Simulation summary

We ran DFT-PBEsol on Ba₃Mn₂O₉Sc [P-3m1, No. 164] (remark: not the ground state; doubtful) and found that its volume is 12.3 A^3/atom.
When MnNbTi₄ [C2/m, No. 12] is calculated with DFT-r2SCAN, the principal EFG component Vzz at the Nb site is 4.07 ×10²¹ V/m², the Nb quadrupolar asymmetry parameter ηQ is 0.77, the modulus of the niobium nuclear quadrupole coupling e²Qq/h is 31.5 MHz, the highest-frequency Nb NQR line is 4.98 MHz, the principal EFG component Vzz at the Mn site is 2.85 ×10²¹ V/m² and the Mn quadrupolar asymmetry parameter ηQ is 0.01.